Calculated properties

Task: estimate the r²SCAN result for Sc2Sn (Pnma) (remark: the magnetic order is undecided).
Answer: total magnetic moment 0.14 μB per formula unit

Task: estimate the GGA-PBEsol result for magnesium osmium nitride (Mg4OsN4) (No. 215) (remark: doubtful; another spin order may be lower).
Answer: magnetic moment per formula unit 1.76 μB

Q: What does r2SCAN+U give for Bi2NiO6 (Pbcn)?
A: The total magnetic moment is 0.00 μB/formula unit.

Task: estimate the LDA result for the Na-Gd-Ga compound NaGdGa6 (No. 123) (remark: another spin order may be lower).
Answer: net magnetic moment 7.01 μB/formula unit

Q: What does r2SCAN+U+rVV10 give for bismuth vanadium oxide (Bi2VO4) (No. 14) (remark: the magnetic order is undecided)?
A: The net magnetic moment is 0.00 μB/formula unit.

Task: estimate the HSE result for Ca2(CN2)F2 (No. 164).
Answer: net magnetic moment 0.00 μB/formula unit

Task: estimate the HSE result for strontium hafnium fluoride (SrHfF6) (No. 163).
Answer: net moment per formula unit 0.00 μB

Q: What does GGA-PBEsol give for hafnium zirconium nitride (HfZr2N3) (No. 164)?
A: The net moment is 0.00 μB/formula unit.

Q: What does MS2 give for MnVP2Br2 (Pm) (remark: another spin order may be lower)?
A: The net magnetic moment is 3.13 μB per formula unit.

Task: estimate the GGA-PBEsol result for CoO (R3m) (remark: doubtful: the cell's symmetry or starting geometry may have kept it from a lower structure).
Answer: net moment 0.00 μB per formula unit

Q: What does r2SCAN+U give for titanium tin oxide (TiSnO4) (No. 113)?
A: The magnetic moment is 0.00 μB per formula unit.

Task: estimate the GGA-PBEsol result for Cr5Au3 (P4/mmm) (remark: doubtful; another spin order may be lower).
Answer: net moment per formula unit 3.88 μB

Q: What does r²SCAN give for Gd3Ag3Si2Ge (No. 189) (remark: other calculations of this phase find no net moment)?
A: The magnetic moment per formula unit is 21.19 μB.

Task: estimate the HSE06+D3 result for Mg2TeSe (No. 122).
Answer: total spin moment 0.00 μB per formula unit

Task: estimate the r²SCAN result for the Y-Ru-Cu compound Y3RuCu2 (No. 164).
Answer: net moment 0.00 μB/formula unit

Task: estimate the r²SCAN result for Cu2ZnGeSe2S2 (No. 31).
Answer: total magnetic moment per formula unit 0.00 μB

Q: What does r²SCAN give for Rb7O3F (No. 63)?
A: The net magnetic moment per formula unit is 0.00 μB.

Task: estimate the vdW-DF-cx result for LaRhI (P-3m1).
Answer: total magnetic moment per formula unit 0.00 μB

Q: What does r²SCAN give for the Co-Au-In-Bi compound Co10Au2In3Bi (No. 47) (remark: another spin order may be lower)?
A: The magnetic moment per formula unit is 17.12 μB.

Task: estimate the HSE result for iron orthosilicate spinel.
Answer: total magnetic moment per formula unit 0.00 μB

Q: What does r2SCAN+rVV10 give for magnesium cyanamide (No. 166)?
A: The magnetic moment is 0.00 μB per formula unit.

Task: estimate the r²SCAN result for HfO(OH)2 (No. 14).
Answer: magnetic moment 0.00 μB per formula unit

Q: What does rSCAN give for barium manganese molybdenum oxide (Ba2MnMoO6) (No. 225) (remark: other calculations of this phase find no net moment)?
A: The net moment is 4.03 μB/formula unit.

Task: estimate the r²SCAN result for cobalt tantalum telluride (CoTaTe2) (No. 14).
Answer: net magnetic moment 0.00 μB per formula unit

Task: estimate the HSE result for cesium stannate (No. 63).
Answer: total spin moment 0.00 μB per formula unit

Task: estimate the r²SCAN result for Rb2(PF6)F2 (No. 12).
Answer: total spin moment per formula unit 1.00 μB

Task: estimate the r2SCAN+U result for tetragonal bismuth cobaltite (No. 99).
Answer: magnetic moment 0.00 μB per formula unit

Task: estimate the r²SCAN result for lanthanum platinum indium hydride (La2Pt2InH2) (No. 127).
Answer: magnetic moment 0.00 μB/formula unit

Q: What does GGA-PBE give for InTeI (No. 14)?
A: The net magnetic moment is 0.00 μB/formula unit.

Task: estimate the r²SCAN result for manganese osmium germanide (Mn4OsGe) (No. 65) (remark: another spin order may be lower).
Answer: total spin moment per formula unit 13.79 μB

Task: estimate the r²SCAN result for tantalum cobalt germanide (Ta2Co3Ge) (No. 194).
Answer: magnetic moment 0.00 μB per formula unit

Task: estimate the r²SCAN result for CaCuZnMnSe4 (No. 7).
Answer: total spin moment 4.0 μB/formula unit